Simulation summary

* C12H15N5O8 (space group P-1): r²SCAN+rVV10 electron effective mass 4.80 m_e
* Y2Ag2In (space group P4/mbm): r2SCAN meta-GGA imaginary part of the dielectric constant due to interband transitions at 3 eV 11, imaginary part of the dielectric constant due to interband transitions at 5 eV 5.0
* monoclinic RbLiCoCl₄ (space group P2₁/m): r²SCAN+U+rVV10 total magnetic moment per atom 0.00 μ_B/atom
* tetragonal Y₅Al (space group P4/mmm), (100) face, top layer Y₂Al, then 3 Y: r2SCAN meta-GGA work function 3.13 eV
* tetragonal SrCuTe₂ (space group P4/nmm): r2SCAN meta-GGA cell volume per atom 29.6 Å³ per atom
* monoclinic ZnMnCr₂F₈ (space group C2/m): r²SCAN+U highest phonon frequency ω_max 589 cm-1, frequency of the highest longitudinal optical (LO) mode at the Γ point 588 cm-1, arithmetic mean of the phonon frequencies 255 cm-1, Debye temperature from the mean phonon frequency 490 K, largest phonon band gap 0 cm-1, zero-point vibrational energy 47.5 meV per atom
* cubic AlP (100)/chalcopyrite CaGeN₂ (001) interface: r²SCAN+rVV10 with HSE06 band edges hole barrier from the film into the substrate 0.761 eV, electron barrier from the substrate into the film -0.983 eV
* rhombohedral Sc₅Ge₂ (space group R3̄m): r2SCAN meta-GGA formation energy per atom -0.51 eV atom⁻¹